Computed values

r²SCAN predicts that orthorhombic Ta6Fe5Co (space group Immm, no. 71) has a cell volume of 344.6 Å³ and a number of atoms in the cell of 24.
MACE-MPA-0 (machine-learned potential) predicts that tetragonal KScTi2O6 (space group P4/mmm, no. 123) has a cell volume (10 atoms) of 115.8 Å³.
HSE gives PbZnSe2 (space group Pmc21) a cell volume (8 atoms) of 243.3 Å³ and a volume per atom of 30.42 Å³.
r²SCAN predicts that cubic AgCrS2 (space group Fd-3m, no. 227) has a cell volume of 1105 Å³ and a number of atoms in the cell of 64.
r2SCAN+rVV10 predicts that trigonal Nb3TeI7 (space group P3m1, no. 156) has a cell volume (11 atoms) of 354.0 Å³.
HSE06+D3(BJ) gives monoclinic Hf2SnPtSe8 (space group P2/m, no. 10) a cell volume (12 atoms) of 279.2 Å³.
r2SCAN+rVV10 gives orthorhombic Li2C2 (space group Immm, no. 71) a cell volume (Z = 2) of 92.24 Å³.
GGA-PBEsol predicts that monoclinic Cu2ZnSnS2Se2 (space group C2, no. 5) has a cell volume of 335.4 Å³, a number of atoms in the cell of 16 and a volume per atom of 20.96 Å³.